Calculated properties

At the r²SCAN with HSE06 band edges level, Ga5As3S3 (No. 25) shows a p-type pinning energy E_pin(p) − E_VBM of 0.23 eV and an n-type doping limit (E_CBM − EF) of 0.24 eV.
At the r²SCAN with HSE06 band edges level, defect chalcopyrite ZnGa2Se4 (I-4) shows a p-type pinning energy E_pin(p) − E_VBM of 0.69 eV and an n-type doping limit (E_CBM − EF) of 0.47 eV.
According to r²SCAN+rVV10 with HSE06 band edges, LiAlTe2 (No. 122) has a p-type pinning energy E_pin(p) − E_VBM of 0.28 eV and an n-type doping limit (E_CBM − EF) of 0.86 eV.